DFT results

When Hf2PbBaO6 (#225) is calculated with GGA-PBEsol, the conventional cell volume (40 atoms) is 567.0 Å³.
We ran r²SCAN on TiHf4C5 (#87) and found that its cell volume V is 241.2 Å³, its number of formula units Z is 2 and its volume per atom is 12.06 Å³.